compound & space group & case & theory & electron effective mass [electron masses] \\
\hline
cubic C$_{4}$H$_{12}$Br$_{4}$FeP & F-43m & pressure: 1 GPa & rVV10 & 9.17 \\